DFT results

compound  symmetry  system  functional  remark  result
IrPdO₄  I4₁md, #109  -  hybrid DFT (HSE06)  -  theoretical band gap 0.1 eV
a-Al₂O₃–Ti₃Zr interface  -  -  DFT (r2SCAN)  a learned potential made the glass; this method failed a lab check: effective work function on HfO₂  effective work function 3.601 eV
Ga5N2As3  R3m  at 3 GPa  PET-OMat-S (machine-learned potential)  -  lowest optical phonon at the zone centre (negative if imaginary) 39.94 cm⁻¹
ScRbS₂O₈  P-3, #147  neutral point defect Hᵢ, simulation box of 36 atoms  DD-RSH-CAM  doubtful: the cells may differ in a second way, such as a distortion that only some of them made, so their differences needn't come from the stated change  theoretical widest gap near the Fermi level 9.078 eV; theoretical gap between filled and empty levels 9.078 eV
CuPt₂ScLa  I-4m2, #119  -  DFT (r2SCAN)  -  colour CIELAB (L*) 72; colour CIELAB (a*) 3; colour CIELAB (b*) 3; colour CIELAB (C*) 4
CuBi₂CaBa₂F₁₄  C2/c, #15  -  r2SCAN+U  -  field gradient Vzz (Cu) -22.0 ×10²¹ V/m²; field gradient's asymmetry (Cu) 0.59; quadrupole coupling size (Cu) 117 MHz; highest NQR line (Cu) 61.7 MHz
IrSb₂  P2₁/c, #14  at a temperature of 300 K  DFT (r2SCAN)  -  cubic forces at classical thermal displacements percent of harmonic 13; four phonon percent of heat carrying phonons scattering 4; tunnelling percent of conductivity 0.00
Al₃InZn₄Ba₂  P-4m2, #115  -  DFT (r2SCAN)  -  resistivity times mean free path along worst axis 18.2 ×10⁻¹⁶ Ω m²
SrCs₂Cl₄  Pbam, #55  -  hybrid DFT (HSE06)  -  theoretical band gap 6.2 eV
Bi₇Te  P-3m1, #164  -  r2SCAN+rVV10  -  shear modulus 18 GPa; Young's modulus 46 GPa
AlTi₆Ge  P-6m2, #187  -  DFT (r2SCAN)  -  states at the Fermi level per eV per atom of its element (Ti 3d) 0.67; states at the Fermi level per eV per atom of its element (Al 3p) 0.30; states at the Fermi level per eV per atom of its element (Ge 4s) 0.008; states at the Fermi level per eV per atom of its element (Ge 4p) 0.20
K2HgIn2I6  P-1  -  r2SCAN+rVV10  -  theoretical band gap 1.9 eV